| Formula | Symmetry | Method | Unit cell volume (56 atoms) [Å³] |
|---|---|---|---|
| ZnSc2S4 | #74 | DFT-r2SCAN | 1159 |